Simulation summary

Crystal	Symmetry	System	Method	Remark	Result
CaAgP	P-62m, hexagonal	Cr substitutional on Ca (Cr_Ca), at the chemical potential limit most favorable to the defect	r2SCAN with HSE06 band edges	-	formation energy E_f of the defect with charge +1 for a Fermi level at the top of the valence band 2.17 eV; formation energy E_f of the defect with charge 0 for a Fermi level at the top of the valence band 1.71 eV; formation energy E_f of the defect with charge -1 for a Fermi level at the top of the valence band 1.82 eV
Sc3V3Ru10B4	Amm2, orthorhombic	-	r²SCAN	-	closest Ru–B contact distance 2.18 Å; closest V–Ru contact distance 2.53 Å; closest V–B contact distance 2.61 Å; closest Sc–B contact distance 2.63 Å
GaAl2N2P	P1	neutral P vacancy (next to 3 Al and 1 Ga), 24-atom cell, from the pure elements	OFR2	doubtful: it includes the strain energy of another functional's geometry	formation enthalpy 2.1 eV
SrLaPd2Sb2	P6_3/mmc, hexagonal	-	r2SCAN+rVV10	-	abs. cross section per particle volume (small sphere in water, 400–700 nm) 19 μm²/μm³; abs. cross section per particle volume (small sphere in water, 700–1350 nm) 7.8 μm²/μm³